Computed values

Formula	Symmetry	System	Functional	Remark	Result
(110) MgZn₂S₃ surface	Cmc2₁, orthorhombic	Zn₂S₂-terminated, with MgZnS₂ beneath, from the bulk band edges	HSE06	-	valence band maximum below the vacuum level 7.01 eV
Pu₃V₂N₆	I4/mmm, tetragonal	-	HSE06	-	calculated E_gap 0.00 eV
defect chalcopyrite HgIn₂Te₄	-	-	r2SCAN and r2SCAN+rVV10	signs depend on the cell's orientation	electrooptic constant r41 -7.84 pm/V; electrooptic constant r63 -6.79 pm/V; electrooptic constant r51 1.07 pm/V; electrooptic constant r13 0.87 pm/V
Cs₂RbHg₂F₇	I4/mmm, tetragonal	-	HSE06	-	calculated E_gap 3.07 eV
Ho₂Cu₂O₅	Pna2₁, orthorhombic	-	r2SCAN+U	4f levels left out	E_hull 20 meV atom⁻¹; ρ 7.69 g/cm^3; net magnetisation without the 4f contribution 0.00 μB per formula unit
C14H13N5OZn	P-1	-	r2SCAN+rVV10	-	bulk modulus B 15 GPa
BiSnSbO₆	P3̄1c, trigonal	Mn_Sn	r2SCAN with HSE06 band edges	further charges may be stable	(-/0) defect level above the top of the valence band 2.10 eV; (-/0) defect level below the bottom of the conduction band 1.34 eV; (2-/-) defect level above the top of the valence band 2.67 eV; (2-/-) defect level below the bottom of the conduction band 0.77 eV
C20H8NiS12	P-1	-	r2SCAN+rVV10	-	electronic DOS at the Fermi energy 0.076 per eV per atom